{"compound": "CsVCl6", "space_group": "C2/m", "method": "GGA-PBEsol", "unit cell volume [Å³]": 474.9, "number of formula units Z": 2, "volume per atom [Å³]": 29.68}
{"compound": "Co2Ni", "space_group": "P-3m1", "method": "PET-OMat-S (machine-learned potential)", "unit cell volume [Å³]": 32.40, "number of atoms in the cell": 3, "volume per atom [Å³]": 10.80}
{"compound": "In2GaAs3", "space_group": "C2/m", "method": "PET-MAD-S 1.6 (machine-learned potential)", "volume of the unit cell (Z = 4) [Å³]": 542.0, "volume per atom [Å³]": 22.58}
{"compound": "AgZnBi", "space_group": "C2/m", "method": "PET-OMat-S (machine-learned potential)", "conventional cell volume [Å³]": 277.8, "number of formula units Z": 4, "volume per atom [Å³]": 23.15}